Calculated properties

Q: What does r²SCAN give for V5P6 (vanadium phosphide) (Cmmm)?
A: The E_f is -0.32 eV/atom.

Q: What does BEEF-vdW give for Sr2Li2HfSe5 (strontium lithium hafnium selenide) (C2/m)?
A: The E_f is -1.62 eV/atom.

Q: What does r²SCAN give for BaSrAgBi (F-43m)?
A: The E_f is -0.75 eV/atom.

Task: estimate the r²SCAN+rVV10 result for Na2Sn2Br3Cl3 (R3).
Answer: E_f -1.37 eV/atom